At the r2SCAN level, SbInO3 in R3c shows a unit-cell volume (hexagonal axes, Z = 6) of 473.8 Å³.
At the LDA level, Ga3AlAs4 in Cm shows a unit-cell volume of 357.3 Å³, a number of formula units Z of 2 and a volume per atom of 22.33 Å³.
According to MACE-MPA-0+D3(BJ) (machine-learned potential), cubic CaZrO3 has a unit-cell volume (5 atoms) of 70.94 Å³.
According to r2SCAN, LiSc2Mg8 in C2/m has a unit-cell volume of 492.8 Å³ and a number of atoms in the cell of 22.
At the PET-MAD-S 1.6 (machine-learned potential) level, La2GeMoN4 in P-6m2 shows a unit-cell volume of 113.2 Å³ and a number of formula units Z of 1.
According to MACE-MPA-0 (machine-learned potential), BaMoO3 in Cmcm has a unit-cell volume of 293.9 Å³ and a number of atoms in the cell of 20.
According to PBE, B2AlP2As in P3m1 has a unit-cell volume of 92.27 Å³ and a number of formula units Z of 1.
According to r2SCAN, Zr3O in P6_322 has a unit-cell volume of 143.4 Å³ and a number of formula units Z of 2.